Computed values

Cu3Ge2SiTi3 in P-62m
functional: LDA
unit-cell volume: 121.3 Å³
number of atoms in the cell: 9

Mg3Zn3Se5Te in P3m1
functional: r2SCAN
cell volume: 306.0 Å³
number of atoms in the cell: 12

C4Ti3Zr3 in P3m1
functional: MACE-MPA-0 (machine-learned potential)
volume of the unit cell: 143.3 Å³
number of atoms in the cell: 10
volume per atom: 14.33 Å³

Fe4Sb12Tl in Im-3
functional: r2SCAN
unit-cell volume (Z = 2): 794.2 Å³

GeN8Si4Sn in Pm
functional: PBEsol
unit cell volume: 163.7 Å³
number of formula units Z: 1
volume per atom: 11.69 Å³

GePt2Ta5 in I4/mcm
functional: r2SCAN
cell volume V (Z = 4): 539.8 Å³

potassium tetrafluoropalladate(II) (K2PdF4) in P4/mmm
functional: PET-MAD-S 1.6 (machine-learned potential)
conventional cell volume (Z = 1): 126.6 Å³

CoPd in P-6m2
functional: PBE
unit cell volume (2 atoms): 27.06 Å³

Hf2ZrC3 in P2/m
functional: PBEsol
conventional cell volume: 148.6 Å³
number of formula units Z: 2

Ga3MnNb11O36W in P1
functional: r2SCAN
conventional cell volume (Z = 1): 614.1 Å³

As2KPd in P2/m
functional: r2SCAN+rVV10
cell volume (4 atoms): 98.08 Å³

cadmium osmate (Cd2Os2O7) in Fd-3m
functional: PET-OMAD-S (machine-learned potential)
cell volume V (Z = 8): 1047 Å³

SiSn in P63mc
functional: PBEsol
unit cell volume: 107.4 Å³
number of formula units Z: 2
volume per atom: 26.86 Å³

Al4As3Bi in P-4m2
functional: PBE
unit-cell volume: 205.5 Å³
number of atoms in the cell: 8

cadmium silicon phosphide (CdSiP2) in P-4m2
functional: BLYP
volume of the conventional unit cell: 92.83 Å³
number of formula units Z: 1

SSbTi2 in R3m
functional: HSE12s+SOC
volume of the conventional unit cell (hexagonal axes, 12 atoms): 207.2 Å³

CuO6Sc3 in Ia-3
functional: r2SCAN
unit cell volume (80 atoms): 913.6 Å³

Ag3Mg3Zn2 in P-62m
functional: PBEsol
unit cell volume: 139.3 Å³
number of formula units Z: 1

Ba2O6SnZr in P4/mmm
functional: LDA
unit cell volume: 138.8 Å³
number of formula units Z: 1

Cu3Ni in I4/mmm
functional: r2SCAN
unit cell volume: 177.9 Å³
number of formula units Z: 4

hexagonal diamond silicon
functional: modified Tersoff (force field)
unit cell volume: 80.21 Å³
number of atoms in the cell: 4

H2OSrV in I4/mcm
functional: r2SCAN
unit cell volume (20 atoms): 226.4 Å³

Br2Ca4NSb in I-4m2
functional: revPBE+D3(BJ)
unit-cell volume (Z = 2): 412.7 Å³

O24Pb8SnTi3Zr4 in I4mm
functional: r2SCANh
unit-cell volume: 1090 Å³
number of atoms in the cell: 80